DFT results

Task: estimate the r²SCAN result for TiCo2 (P63/mmc).
Answer: optical reflectivity R at 450 nm 57 %, optical reflectivity R at 550 nm 57 %, optical reflectivity R at 633 nm 58 % and optical reflectivity R at 650 nm 58 %

Task: estimate the r²SCAN result for MgHfSn2 (R-3m).
Answer: optical reflectivity R at 450 nm 63 %, optical reflectivity R at 550 nm 63 %, optical reflectivity R at 633 nm 60 % and optical reflectivity R at 650 nm 60 %